Crystal; Space group; Theory; Temperature coefficient of the conduction band edge at 300 K (fixed lattice) [meV/K]; Conduction band edge shift due to zero-point motion in a fixed cell [meV]; CB edge energy shift ΔEc at 300 K excluding lattice expansion [meV]
YTaO4; P21/c; DFT-r2SCAN; -0.30; -280; -327